DFT results

crystal	space group	system	theory	thermopower S with 1e+18 carriers/cm³ at 300 K [uV/K]	thermopower S with 1e+19 carriers/cm³ at 300 K [uV/K]	thermopower S with 1e+20 carriers/cm³ at 300 K [uV/K]
ordered AgGe0.5Si0.5Te2	Fmm2, orthorhombic	n-type carriers	HSE06 + spin-orbit coupling	-318	-139	-43